First-principles data

Calculations on the (011) surface of BaCu2Ge2O7 in Pnma (ending in half a plane of O over half a plane of O and Ge) with r²SCAN yield a local moment on the copper atoms nearest the surface of 0.57 μ_B.